At the r2SCAN+rVV10 level, monoclinic GaZn2SbN4 (Pc, No. 7) shows a density of 6.36 g/cm³, a decomposition energy (negative if stable) of -1 meV/atom and a cohesive energy Ec of 3.77 eV atom⁻¹. At the r²SCAN level, hexagonal Al2AuAgO4 (P-6m2, No. 187) (under uniaxial strain of +1% in the [0001] direction) shows a volume of 11 Å3/atom. At the r²SCAN level, Fe6Si6H (P3) shows a magnetic moment of 0.4 μ_B/atom. According to r2SCAN shifted to the HSE06 gap, HfTiPd2Sn2 (Pm) has a theoretical excess of the optical onset over the energy gap of 0.64 eV, a photon energy at which the direct absorption coefficient reaches 10 μm⁻¹ of 1.54 eV, a direct-transition absorption coefficient α(589 nm) of 64 per μm and a theoretical maximum power conversion efficiency of a 0.5 μm thick solar cell from direct absorption of 13.0 %.